Calculations on trigonal InSeI in P3m1, no. 156 with r²SCAN+rVV10 shifted to the HSE06 gap yield an ordinary refractive index at 589 nm of 2.88 and an index of refraction along c at a wavelength of 589 nm of 2.83.
With DFT (r2SCAN), we obtain for alpha-Si3N4 a ferroelectric switching barrier (upper bound) of 251 meV atom⁻¹, a potential-well depth of the polar phase (upper limit) of 251 meV atom⁻¹ and an energy difference ΔE (non-polar reference minus polar structure) of 251 meV atom⁻¹.
Calculations on rhombohedral Bi6AuRh in R-3, no. 148 with r²SCAN+rVV10 yield a bulk resistivity times mean free path along the axis where the product is largest of 25.8 ×10⁻¹⁶ Ω m².
Calculations on triclinic InHg2NaBr4 in P1, no. 1 with DFT (r2SCAN) yield a r2SCAN Eg w/o SOC of 2.54 eV.
Calculations on monoclinic NiPd3Co2 in C2/m, no. 12 with EAM (force field) yield a G_VRH of 58.57 GPa, a Hill-averaged Young's modulus of 158.5 GPa, a Poisson's ratio from the Hill-averaged bulk and shear moduli of 0.353, a longitudinal wave velocity of the polycrystalline aggregate of 4.974 km s⁻¹, an isotropic aggregate VS of 2.370 km s⁻¹ and a ΘD (elastic) of 336.2 K.
With DFT (r2SCAN), we obtain for orthorhombic CuBSeS in I2_12_12_1, no. 24 a mean force-constant self-term for Cu of 81 N/m, a mean force-constant self-term for B of 198 N/m, a mean force-constant self-term for Se of 215 N/m and a mean force-constant self-term for S of 216 N/m.
With DFT (r2SCAN), we obtain for Cu2BeSiSe4 in I-42m (at 300 K) a lattice thermal conductivity of 8.1 W/mK, a κL (isotopically pure) of 8.2 W/mK, a phonon thermal conductivity for a grain size of 100 nm of 4.0 W/mK, a lattice thermal diffusivity αL of 4.3 mm²/s, a constant-volume heat capacity of 1.89 MJ/(m³ K) and a Cv-weighted anharmonic phonon linewidth as % of frequency of 1.5.
Calculations on orthorhombic Rh5TiZr2 in Pbam, no. 55 with DFT (r2SCAN) yield a volume per atom of 15.7 Å³ per atom.
With hybrid DFT (HSE06), we obtain for tetragonal Mo2Nd2O7 in I4_1/a, no. 88 (remark: 4f moments left out) a largest magnitude of the magnetisation integrated over one Mo-centred atomic sphere of 1.15 μ_B. Measurements on Mo2Nd2O7 (pyrochlore, Fd-3m) find an ordered moment of 1.2 μB (for Mo, approximate).
Calculations on holes in the valence band of tetragonal CdBeGe2P4 in I-4, no. 82 with HSE06 + SOC yield a maximum PF/τ at 300 K of 13 ×10¹⁰ W/(m K² s), a maximum PF/τ at 600 K of 44 ×10¹⁰ W/(m K² s) and a maximum PF/τ at 900 K of 80 ×10¹⁰ W/(m K² s).
Calculations on monoclinic Zn4PdPt(100) in C2/m, no. 12 (t_film = 4.1 Å) with hybrid DFT (HSE06) yield a calculated energy band gap of 0.00 eV.
With hybrid DFT (HSE06), we obtain for monoclinic RhNi2Cs2Se4 in C2/m, no. 12 a calculated direct gap Eg^dir of 1.44 eV, a mass density of 5.05 g/cc and a formation energy with respect to competing phases of -6 meV atom⁻¹.